As$_{2}$PSc$_{6}$Te$_{3}$ [No. 12] by DFT-r2SCAN -> ε″ (interband, 3 eV) 9.0, ε″ (interband, 5 eV) 9.2
Zr$_{6}$O (zirconium oxide) [No. 162] by DFT-r2SCAN -> ε″ (interband, 3 eV) 15, ε″ (interband, 5 eV) 8.1